Computed values

| crystal | space group | method | result |
|---|---|---|---|
| hexagonal Al3Hf5Zr | P6_3/mcm | r²SCAN | Al NQCC (absolute value) 2.49 MHz; highest Al NQR frequency 0.725 MHz |
| tetragonal HfNV | P4/nmm | r²SCAN | V NQCC (absolute value) 0.447 MHz; highest V NQR frequency 0.096 MHz; principal component of the electric field gradient at the nitrogen site -0.02 ×10²¹ V/m² |